At the r2SCAN level, a (010) slab of Nd2NCl3 in #60 (terminated by 0.5 Cl (out of NCl), with Nd, Cl, NCl0.5 (out of NCl) and Cl beneath, from the bulk band edges) (remark: 4f levels left out) shows a CBM depth below vacuum of 2.41 eV.
At the PET-OMat-S (machine-learned potential) level, TiGaSi in Cmcm shows a lowest optical phonon frequency at Γ (imaginary shown as negative) of 95.98 cm-1.